DFT results

- Al3 Au1 Pd2 (space group #123): DFT-HSE06 ΔE_f -0.81 eV atom⁻¹